Calculated properties

At the r2SCAN+rVV10 level, Cd4TeS3 in R3m shows an electron DOS effective mass of 0.12 m_e, an effective density of states for electrons at T = 300 K of 9.9e+17 cm^-3, an energy separation to the next conduction band of 1.24 eV, a hole effective mass of 0.73 m_e, a m*_DOS,h of 2.0 m_e and an effective DOS N_v (T = 300 K) of 7e+19 cm^-3.

According to r2SCAN+rVV10, C28H28N2NiO2S4 in #2 has an electron DOS effective mass of 5.7 m_e, an effective density of states for electrons at T = 300 K of 3.4e+20 cm^-3, an energy difference from the first conduction band to the next with the same spin of 0.01 eV, an energy offset to the CBM of the other spin channel of 0.03 eV, a hole effective mass of 37 m_e and a m*_DOS,h of 6.6 m_e.

At the r²SCAN level, åkermanite-type Sr2CuSi2O7 shows an electron DOS effective mass of 27 m_e, an effective density of states for electrons at T = 300 K of 3.5e+21 cm^-3, an energy difference from the first conduction band to the next with the same spin of 2.46 eV, a hole effective mass of 13 m_e, a m*_DOS,h of 18 m_e and an effective DOS N_v (T = 300 K) of 1.8e+21 cm^-3.

According to r2SCAN+rVV10, C10H8N6 in P21/c has an electron DOS effective mass of 6.4 m_e, an effective density of states for electrons at T = 300 K of 4.1e+20 cm^-3, an energy separation to the next conduction band of 0.00 eV, a hole effective mass of 3.4 m_e, a m*_DOS,h of 5.2 m_e and an effective DOS N_v (T = 300 K) of 3e+20 cm^-3.

At the r²SCAN level, AgZn2F5 in #63 shows an electron DOS effective mass of 0.47 m_e, an effective density of states for electrons at T = 300 K of 8.1e+18 cm^-3, an energy separation to the next conduction band of 1.61 eV, a hole effective mass of 4.2 m_e, a m*_DOS,h of 11 m_e and an effective DOS N_v (T = 300 K) of 9.5e+20 cm^-3.

At the r²SCAN level, CuAlSeS in #24 shows an electron DOS effective mass of 0.24 m_e, an effective density of states for electrons at T = 300 K of 2.9e+18 cm^-3, an energy separation to the next conduction band of 0.45 eV, a hole effective mass of 1.3 m_e, a m*_DOS,h of 1.4 m_e and an effective DOS N_v (T = 300 K) of 4.2e+19 cm^-3.

According to r²SCAN, Li6NI3 in #87 has an electron DOS effective mass of 0.35 m_e, an effective density of states for electrons at T = 300 K of 5.1e+18 cm^-3, an energy separation to the next conduction band of 0.31 eV, a hole effective mass of 5.0 m_e, a m*_DOS,h of 5.1 m_e and an effective DOS N_v (T = 300 K) of 2.9e+20 cm^-3.

At the r2SCAN+U level, Bi2NiO6 in Pnnm shows an electron DOS effective mass of 1.6 m_e, an effective density of states for electrons at T = 300 K of 5.2e+19 cm^-3, an energy difference from the first conduction band to the next with the same spin of 0.55 eV, a hole effective mass of 4.2 m_e, a m*_DOS,h of 8.0 m_e and an effective DOS N_v (T = 300 K) of 5.7e+20 cm^-3.

According to r²SCAN, RbP3O8 in #147 has an electron DOS effective mass of 0.60 m_e, an effective density of states for electrons at T = 300 K of 1.2e+19 cm^-3, an energy separation to the next conduction band of 1.94 eV, a hole effective mass of 3.6 m_e, a m*_DOS,h of 5.2 m_e and an effective DOS N_v (T = 300 K) of 3e+20 cm^-3.

According to r²SCAN, cubic perovskite CsCdF3 has an electron DOS effective mass of 0.43 m_e, an effective density of states for electrons at T = 300 K of 7e+18 cm^-3, an energy separation to the next conduction band of 3.87 eV, a hole effective mass of 1.1 m_e, a m*_DOS,h of 7.0 m_e and an effective DOS N_v (T = 300 K) of 4.7e+20 cm^-3.

At the r2SCAN+rVV10 level, Sn2TeBr2 in #166 shows an electron DOS effective mass of 0.36 m_e, an effective density of states for electrons at T = 300 K of 5.5e+18 cm^-3, an energy separation to the next conduction band of 0.58 eV, a hole effective mass of 0.59 m_e, a m*_DOS,h of 0.56 m_e and an effective DOS N_v (T = 300 K) of 1.1e+19 cm^-3.

At the r2SCAN+rVV10 level, MoTeSe in #160 shows an electron DOS effective mass of 2.0 m_e, an effective density of states for electrons at T = 300 K of 7.3e+19 cm^-3, an energy separation to the next conduction band of 0.73 eV, a hole effective mass of 1.1 m_e, a m*_DOS,h of 1.1 m_e and an effective DOS N_v (T = 300 K) of 3e+19 cm^-3.

According to r²SCAN, Y2Ag3ScS6 in #12 has an electron DOS effective mass of 2.9 m_e, an effective density of states for electrons at T = 300 K of 1.3e+20 cm^-3, an energy separation to the next conduction band of 0.08 eV, a hole effective mass of 0.66 m_e, a m*_DOS,h of 0.82 m_e and an effective DOS N_v (T = 300 K) of 1.9e+19 cm^-3.

At the r²SCAN level, skutterudite Co2Ge3Te3 shows an electron DOS effective mass of 5.9 m_e, an effective density of states for electrons at T = 300 K of 3.6e+20 cm^-3, an energy separation to the next conduction band of 0.00 eV, a hole effective mass of 0.23 m_e, a m*_DOS,h of 0.21 m_e and an effective DOS N_v (T = 300 K) of 2.5e+18 cm^-3.

At the r²SCAN level, Ca3BCNCl2 in #62 shows an electron DOS effective mass of 0.74 m_e, an effective density of states for electrons at T = 300 K of 1.6e+19 cm^-3, an energy separation to the next conduction band of 0.30 eV, a hole effective mass of 2.3 m_e, a m*_DOS,h of 2.8 m_e and an effective DOS N_v (T = 300 K) of 1.2e+20 cm^-3.

At the r²SCAN level, KV2SbO8 in #12 shows an electron DOS effective mass of 9.2 m_e, an effective density of states for electrons at T = 300 K of 7e+20 cm^-3, an energy separation to the next conduction band of 0.59 eV, a hole effective mass of 3.0 m_e, a m*_DOS,h of 5.1 m_e and an effective DOS N_v (T = 300 K) of 2.9e+20 cm^-3.

According to r²SCAN, AgHgF3 in #161 has an electron DOS effective mass of 0.41 m_e, an effective density of states for electrons at T = 300 K of 6.6e+18 cm^-3, an energy separation to the next conduction band of 3.77 eV, a hole effective mass of 8.3 m_e, a m*_DOS,h of 15 m_e and an effective DOS N_v (T = 300 K) of 1.4e+21 cm^-3.

According to r²SCAN, KLuMo2O8 in #164 has an electron DOS effective mass of 3.3 m_e, an effective density of states for electrons at T = 300 K of 1.5e+20 cm^-3, an energy separation to the next conduction band of 0.00 eV, a hole effective mass of 7.6 m_e, a m*_DOS,h of 18 m_e and an effective DOS N_v (T = 300 K) of 1.9e+21 cm^-3.

According to r²SCAN, Sr3AlO4F in I4/mcm has an electron DOS effective mass of 0.42 m_e, an effective density of states for electrons at T = 300 K of 6.9e+18 cm^-3, an energy separation to the next conduction band of 1.06 eV, a hole effective mass of 2.1 m_e, a m*_DOS,h of 4.4 m_e and an effective DOS N_v (T = 300 K) of 2.3e+20 cm^-3.

At the r2SCAN+U level, Ba3CeCr2O9 in C2 shows an electron DOS effective mass of 19 m_e, an effective density of states for electrons at T = 300 K of 2.1e+21 cm^-3, an energy difference from the first conduction band to the next with the same spin of 0.00 eV, a hole effective mass of 6.3 m_e, a m*_DOS,h of 10 m_e and an effective DOS N_v (T = 300 K) of 8.1e+20 cm^-3.

At the r2SCAN+rVV10 level, Ag2HgSnSeS3 in #8 shows an electron DOS effective mass of 0.068 m_e, an effective density of states for electrons at T = 300 K of 4.5e+17 cm^-3, an energy separation to the next conduction band of 2.42 eV, a hole effective mass of 0.65 m_e, a m*_DOS,h of 1.2 m_e and an effective DOS N_v (T = 300 K) of 3.1e+19 cm^-3.

At the r²SCAN level, CaGa2Se2S2 in #66 shows an electron DOS effective mass of 0.44 m_e, an effective density of states for electrons at T = 300 K of 7.4e+18 cm^-3, an energy separation to the next conduction band of 0.69 eV, a hole effective mass of 0.73 m_e, a m*_DOS,h of 1.4 m_e and an effective DOS N_v (T = 300 K) of 4e+19 cm^-3.

At the r²SCAN level, HoBiCd2O6 in #146 shows an electron DOS effective mass of 0.28 m_e, an effective density of states for electrons at T = 300 K of 3.7e+18 cm^-3, an energy separation to the next conduction band of 3.21 eV, a hole effective mass of 4.4 m_e, a m*_DOS,h of 7.3 m_e and an effective DOS N_v (T = 300 K) of 5e+20 cm^-3.

At the r²SCAN level, SnF3 in #15 shows an electron DOS effective mass of 1.1 m_e, an effective density of states for electrons at T = 300 K of 2.7e+19 cm^-3, an energy separation to the next conduction band of 0.50 eV, a hole effective mass of 4.8 m_e, a m*_DOS,h of 9.2 m_e and an effective DOS N_v (T = 300 K) of 7e+20 cm^-3.

At the r2SCAN+rVV10 level, Rb3Bi2ScS6 in #12 shows an electron DOS effective mass of 0.97 m_e, an effective density of states for electrons at T = 300 K of 2.4e+19 cm^-3, an energy separation to the next conduction band of 0.62 eV, a hole effective mass of 0.85 m_e, a m*_DOS,h of 4.1 m_e and an effective DOS N_v (T = 300 K) of 2.1e+20 cm^-3.

According to r²SCAN, Cs2AgPtO4 in #38 has an electron DOS effective mass of 8.7 m_e, an effective density of states for electrons at T = 300 K of 6.4e+20 cm^-3, an energy difference from the first conduction band to the next with the same spin of 0.27 eV, a hole effective mass of 13 m_e, a m*_DOS,h of 7.1 m_e and an effective DOS N_v (T = 300 K) of 4.8e+20 cm^-3.

At the r2SCAN+U+rVV10 level, KBa2CrCl8 in #2 shows an electron DOS effective mass of 15 m_e, an effective density of states for electrons at T = 300 K of 1.5e+21 cm^-3, an energy difference from the first conduction band to the next with the same spin of 0.15 eV, a hole effective mass of 17 m_e, a m*_DOS,h of 12 m_e and an effective DOS N_v (T = 300 K) of 1.1e+21 cm^-3.

According to r²SCAN, SrGeN2 in #61 has an electron DOS effective mass of 0.31 m_e, an effective density of states for electrons at T = 300 K of 4.3e+18 cm^-3, an energy separation to the next conduction band of 0.49 eV, a hole effective mass of 2.4 m_e, a m*_DOS,h of 2.3 m_e and an effective DOS N_v (T = 300 K) of 8.8e+19 cm^-3.

According to r2SCAN+rVV10, K2TlScBr6 in #146 has an electron DOS effective mass of 5.0 m_e, an effective density of states for electrons at T = 300 K of 2.8e+20 cm^-3, an energy separation to the next conduction band of 0.03 eV, a hole effective mass of 2.3 m_e, a m*_DOS,h of 3.5 m_e and an effective DOS N_v (T = 300 K) of 1.7e+20 cm^-3.

At the r2SCAN+rVV10 level, Li4CuI5 in R3m shows an electron DOS effective mass of 0.41 m_e, an effective density of states for electrons at T = 300 K of 6.7e+18 cm^-3, an energy separation to the next conduction band of 1.20 eV, a hole effective mass of 1.2 m_e, a m*_DOS,h of 2.4 m_e and an effective DOS N_v (T = 300 K) of 9.5e+19 cm^-3.

At the r²SCAN level, Li2IrCuH6 in #164 shows an electron DOS effective mass of 1.2 m_e, an effective density of states for electrons at T = 300 K of 3.1e+19 cm^-3, an energy separation to the next conduction band of 2.02 eV, a hole effective mass of 1.1 m_e, a m*_DOS,h of 1.8 m_e and an effective DOS N_v (T = 300 K) of 6.2e+19 cm^-3.

According to r2SCAN+rVV10, C14H10N2O6V in #2 has an electron DOS effective mass of 6.5 m_e, an effective density of states for electrons at T = 300 K of 4.2e+20 cm^-3, an energy difference from the first conduction band to the next with the same spin of 0.00 eV, an energy offset to the CBM of the other spin channel of 0.14 eV, a hole effective mass of 45 m_e and a m*_DOS,h of 8.7 m_e.